Within r²SCAN, C2GeInTa4 (P-6m2) is found to have an average QTAIM charge of Ta of 1.39 e, an average QTAIM charge of In of -0.53 e, an average QTAIM charge of Ge of -0.98 e and an average QTAIM charge of C of -2.02 e.
The C(O)–Zn(Ga) pair in monoclinic gallium oxide was studied in HSE06, where its defect magnetic moment μ in the q = +3 state equals 0 μ_B, its defect magnetic moment μ in the q = 0 state equals 1 μ_B, its defect magnetic moment μ in the q = -1 state equals 0 μ_B and its defect magnetic moment μ in the q = -2 state equals 1 μ_B.
zinc-blende beryllium telluride was studied in PBEsol, where its m_e* equals 0.34 m_0.
The Be(In) defect in ZB indium phosphide (growth conditions most conducive to defect formation) was studied in r2SCAN+rVV10 with HSE06 band edges, where its formation energy (charge 0, Fermi level at VBM) equals 1.24 eV and its formation energy (charge -1, Fermi level at VBM) equals 1.29 eV.
Within r²SCAN, BaF5In (C2/c) is found to have a valence-band separation E_v1 − E_v2 of 0.04 eV.
beta1-trinickel silicide was studied in revPBE, where its shear modulus (isotropic average) equals 99.5 GPa, its Young's modulus of a randomly oriented polycrystal equals 256 GPa, its isotropic transverse contraction ratio equals 0.289, its elastic modulus C11 equals 296 GPa, its elastic modulus C12 equals 156 GPa and its elastic modulus C13 equals 156 GPa. Experimentally, it has a Young's modulus of 139.3 GPa.
Within r²SCAN, NiSc2Si (P21/m) is found to have an ε_1 at 633 nm of -1.5 and a dielectric loss factor ε″ at 633 nm wavelength of 17.
AsLi7N4 (P42/nmc) was studied in r2SCAN shifted to the HSE06 gap, where its photon energy hν at the 1 per micron onset of direct absorption equals 4.79 eV, its computed E_onset − E_g equals 0.70 eV, its photon energy hν at the 10 per micron onset of direct absorption equals 5.12 eV, its direct absorption coefficient at 589 nm equals 0.00 per μm and its limiting efficiency of a 0.5-micrometre-thick solar cell based on the direct absorption spectrum equals 0.0 %.
KAgF4 (I4/mcm) was studied in r²SCAN, where its m_e* equals 6.90 m_0.
Within r2SCAN+SOC, As2InLiSr (C2/m) is found to have a valence-band spin splitting of 0.00 meV, a valence-band spin-splitting constant of 0.00 eV Å, a conduction-band spin splitting of 0.00 meV and a coefficient α of the linear-in-k spin splitting in the conduction band of 0.00 eV Å.
Within r2SCAN+U+rVV10 and HSE06, Tutton salt Tl2Mn(SO4)2·6H2O is found to have a static relative permittivity of 8.2.
Within r²SCAN, Hf2N2Rh (I4/mmm) is found to have a CIE L* of 61, a CIELAB a* (+ red, − green) of 9, a CIELAB b* (+ yellow, − blue) of 6 and a CIE 1976 a,b chroma of 11.